| Crystal | System | Functional | Result |
|---|---|---|---|
| D03 TbMg3 | - | DFT-PBE | bulk modulus K 41 GPa |
| α-GaN | ε_biax = -0.75% in the (0001) plane | PET-OMAD-S (machine-learned potential) | E_strain 1.717 meV atom⁻¹; mean biaxial stress (tension positive) -3.240 GPa |